rMS-RPBEl gives AlMn₂Si₂ (P-3m1, No. 164) (remark: not the ground state) a magnetic moment of 4.35 μB/formula unit.
DFT (LDA) gives Co₅Zr (F-43m, No. 216) a magnetic moment of 5.80 μB/formula unit.
DFT-r2SCAN predicts that spinel V₂LiO₄ has a magnetic moment of 3.00 μB/formula unit.
r2SCAN+rVV10 predicts that Zn₂AgBO₄ (I-42m, No. 121) has a magnetic moment of 0.00 μB/formula unit.